Computed values

At the DFT-r2SCAN level, Ga3Co2Mn (space group P4/mmm) (-3.6% equibiaxial strain in (110)) shows an out-of-plane strain ε⊥ for the (110) orientation of 2.550 %.